Calculated properties

Task: estimate the hybrid DFT (HSE06) result for orthorhombic AlNOSr in Pca21.
Answer: calculated Eg^dir 3.34 eV and calculated Eg^SOC 3.34 eV

Q: What does r2SCAN+U give for trigonal Bi2FeO6 in P-3?
A: The net spin moment is 0.0 μB per atom.

Q: What does r2SCAN+rVV10 give for monoclinic In2S3 in Cc?
A: The net spin moment is 0.0 μB per atom.

Q: What does DFT (r2SCAN) give for Ba2SrMg2In2 in R-3m?
A: The mean atoms-in-molecules (AIM) charge on Ba is 0.94 e, the mean atoms-in-molecules (AIM) charge on Sr is 1.26 e, the mean atoms-in-molecules (AIM) charge on Mg is 0.99 e and the mean atoms-in-molecules (AIM) charge on In is -2.57 e.

Q: What does DFT (r2SCAN) give for triclinic Fe3Ge3Sn2 in P-1?
A: The bulk modulus is 77 GPa.

Q: What does DFT (r2SCAN) give for tetragonal C2LiSi in I41/amd?
A: The calculated Eg is 0.5 eV.

Task: estimate the r2SCAN+rVV10 with HSE06 band edges result for the SiO2(101) (P41212)/rhombohedral Al2O3(0001) interface, lattice match 2.
Answer: VBM of the film relative to the substrate -0.538 eV and CBM of the film relative to the substrate -1.18 eV

Task: estimate the r2SCAN+rVV10 result for trigonal BaCd2N2 in P-3m1.
Answer: atomic volume 18 Å³ per atom

Task: estimate the DFT (r2SCAN) result for monoclinic Ba2O3Zn in C2/c.
Answer: nearest-neighbour bond length d(Zn–O) 1.97 Å and nearest-neighbour bond length d(Ba–O) 2.65 Å

Task: estimate the DFT (r2SCAN) result for tetragonal C4GdMo4 in I4/m.
Answer: Gd 5d contribution to N(EF) in states per eV per Gd atom 0.31, Gd 4f contribution to N(EF) in states per eV per Gd atom 0.071, Mo 4d contribution to N(EF) in states per eV per Mo atom 0.85 and C 2p contribution to N(EF) in states per eV per C atom 0.14

Q: What does DFT (r2SCAN) give for orthorhombic Ag5Ga4Mg2 in Immm?
A: The color coordinate L* is 86, the a* value is -1, the colour coordinate b* is 0.00 and the C* (CIELAB color) is 1.

Q: What does r2SCAN+rVV10 give for Pm-3m YZn(110) on P63/mcm Y5Si3(10-10), fit 2?
A: The ideal work of separation is 2.43 J/m², the shortest nearest-neighbor distance across the interface is 2.66 Å and the ΔΦ (film relative to the substrate) is 0.738 eV.

Q: What does r2SCAN with spin–orbit coupling give for trigonal AlHgITe in P3m1?
A: The spin-orbit-induced spin splitting in the valence band is 0.00 meV, the SOC-induced conduction-band spin splitting is 48 meV and the linear spin-splitting coefficient of the conduction band is 0.48 eV Å.

Q: What does PET-OMat-S (machine-learned potential) give for MgCuSb2 in P4/nmm (remark: without LO-TO splitting)?
A: The ω_max(Γ) is 186 cm-1.

Task: estimate the DFT (r2SCAN) result for a substitutional F impurity at the O site neighboring a substitutional C impurity at the O site in monoclinic Ga2O3 (remark: C_O–F_O(+5) may not be converged).
Answer: pair binding energy (isolated defects minus complex) for (C_O–F_O)^{•••••} formed from C_O^{••••} + F_O^{•} -1.14 eV

Q: What does DFT (r2SCAN) give for La3Au4Sn2 in C2/m?
A: The imaginary dielectric function ε2 (interband only) at 0.5 eV is 30, the imaginary dielectric function ε2 (interband only) at 0.75 eV is 41, the imaginary dielectric function ε2 (interband only) at 1 eV is 36, the imaginary dielectric function ε2 (interband only) at 1.25 eV is 30, the imaginary dielectric function ε2 (interband only) at 1.5 eV is 24 and the imaginary dielectric function ε2 (interband only) at 2 eV is 18.